{"formula": "Ni2PtCuN", "sg": "P4/mmm", "xc": "DFT (r2SCAN)", "volumetric mass density [g/cm³]": 11.85, "energy above the lowest-energy combination of other phases [meV per atom]": 95, "cohesive energy Ec [eV per atom]": 4.73, "D(EF) [per eV per atom]": 0.60}
{"formula": "Cs3TlCl4", "sg": "R3m", "xc": "DFT (r2SCAN)", "volumetric mass density [g/cm³]": 3.75, "energy above the lowest-energy combination of other phases [meV per atom]": 11, "cohesive energy Ec [eV per atom]": 3.13}
{"formula": "hexagonal Ni2In", "xc": "the RPA on formation and cohesion (on PBEsol's orbitals)", "remark": "from fcc In", "compound formation energy from RPA total energies [eV per atom]": -0.03}
{"formula": "Cu6VO8Br", "sg": "Fm-3m", "xc": "DFT (r2SCAN)", "site magnetic moment (max.) [μB]": 1.57, "saturation magnetization [T]": 0.26, "Fermi-level spin polarization magnitude [%]": 100, "energy by which FM order is favored over the best competing order [meV per magnetic atom]": -5}
{"formula": "Mg7Ag", "sg": "P-6m2", "xc": "DFT (r2SCAN)", "volumetric mass density [g/cm³]": 2.73, "energy above the lowest-energy combination of other phases [meV per atom]": 29, "cohesive energy Ec [eV per atom]": 1.90, "D(EF) [per eV per atom]": 0.32}
{"formula": "MnTl2SnPo4", "sg": "I-42m", "xc": "r²SCAN+rVV10", "magnetic moment [μB/atom]": 0.00}
{"formula": "Cs2CdBr6", "sg": "P2/m", "xc": "DFT (r2SCAN)", "r2SCAN high-frequency relative permittivity": 3.86}
{"formula": "NiTiS2", "sg": "P-3m1", "xc": "DFT (r2SCAN)", "volumetric mass density [g/cm³]": 4.95, "energy above the lowest-energy combination of other phases [meV per atom]": 69, "cohesive energy Ec [eV per atom]": 4.93, "D(EF) [per eV per atom]": 0.32}
{"formula": "Al3As2P", "sg": "Cmc2_1", "xc": "DFT (r2SCAN)", "remark": "doubtful: it includes the strain energy of another functional's geometry", "formation enthalpy [eV per atom]": -0.67}
{"formula": "CaIn5N2", "sg": "P-3m1", "xc": "r²SCAN+rVV10", "volumetric mass density [g/cm³]": 6.68, "energy above the lowest-energy combination of other phases [meV per atom]": 36, "cohesive energy Ec [eV per atom]": 3.49, "D(EF) [per eV per atom]": 0.22}
{"formula": "K4Cl3F", "sg": "Pm-3m", "xc": "LAK", "electron effective mass m* [m_e]": 0.48}
{"formula": "Ba4CoTaO8", "sg": "Cmmm", "xc": "r²SCAN+U", "site magnetic moment (max.) [μB]": 2.96, "saturation magnetization [T]": 0.00, "energy by which FM order is favored over the best competing order [meV per magnetic atom]": -15}